DFT results

| compound | symmetry | functional | volume of the unit cell [Å³] | number of atoms in the cell |
|---|---|---|---|---|
| Sr4Mn2O7 | #12 | r2SCAN+U | 365.3 | 26 |